Computed values

compound; symmetry; system; method; remark; result
CeHgF6; #225; -; r²SCAN; -; "average QTAIM charge of Ce 2.66 e; average QTAIM charge of Hg 1.45 e; average QTAIM charge of F -0.68 e"
(11-1)-oriented KBiO2 surface; #15; terminated by K over O; r²SCAN; -; specific surface energy 0.30 J/m²
YAu2In2; #59; -; r²SCAN; metallic, and in good metals electrons carry most of the heat; "bulk/shear modulus ratio 3.19; longitudinal wave velocity 3.37 km s⁻¹; transverse elastic wave velocity vt 1.59 km s⁻¹; average sound speed v_avg 1.79 km s⁻¹; Debye temperature 186 K; minimum lattice contribution to the thermal conductivity 0.45 W m⁻¹ K⁻¹"
(110)-oriented pyrite-type zinc diselenide surface; -; terminated by Se over Zn (out of Zn2Se2) and Se, from the bulk band edges; HSE06; -; conduction band minimum below the vacuum level 4.02 eV
Sc4CdAg; #65; -; MACE-MPA-0 (machine-learned potential); -; cell volume per atom 22.9 Å³/atom
LaSb3O9; Cmcm; at 300 K; r²SCAN; -; "median mean free path of heat-carrying phonons 39 nm; median group velocity vg of the heat carriers 2.8 km s⁻¹; median heat-carrier lifetime 12 ps"
Cs3Rb2Br5; #12; -; r²SCAN+rVV10; -; "convex hull distance ΔE_hull 31 meV/atom; cohesion energy 3.14 eV/atom; volumetric mass density 3.64 g/cm^3"
LaY2RhPd2In3; #38; -; LDA; -; cell volume per atom 21.1 Å³/atom